formula, space group, method, result
Al2Se4Zn, Fd-3m, r2SCAN, unit cell volume (Z = 8) 1188 Å³
Al2HfZn, P4/mmm, r2SCAN, unit cell volume (Z = 1) 65.28 Å³
CoHf6Si2, P-62m, r2SCAN, unit cell volume 165.8 Å³; number of atoms in the cell 9
I2PaSe2, C2/m, r2SCAN+rVV10, unit cell volume (20 atoms) 721.4 Å³
InTi2, Cmcm, HSEsol, conventional cell volume (12 atoms) 213.0 Å³
ClF2K3, P-3m1, r2SCAN, unit cell volume (6 atoms) 133.9 Å³
Ba2O6TiZr, Fm-3m, r2SCAN, unit cell volume (40 atoms) 549.5 Å³
AsCd2Sb3Sn2, C2, r2SCAN, unit-cell volume 531.7 Å³; number of atoms in the cell 16
Al4LaNb, F-43m, PBEsol, unit cell volume (Z = 4) 450.4 Å³
GeRb2Se2Te, C2/m, r2SCAN+rVV10, volume of the unit cell (24 atoms) 855.6 Å³
MgCd2HgS4, I-42m, MACE-MPA-0 (machine-learned potential), conventional cell volume (16 atoms) 410.1 Å³
FFeI2, P4_2/mmc, r2SCAN+rVV10, volume of the unit cell 213.5 Å³; number of formula units Z 2
Sr2W2N5, Ima2, r2SCAN, cell volume V 525.2 Å³; number of formula units Z 4; volume per atom 14.59 Å³
CdHgTe2, Pmc2_1, r2SCAN, volume of the unit cell 283.6 Å³; number of formula units Z 2
F4LiV, Cmmm, WC, unit cell volume (12 atoms) 130.8 Å³
Al6AsP5, P-4m2, PBEsol, cell volume 250.3 Å³; number of formula units Z 1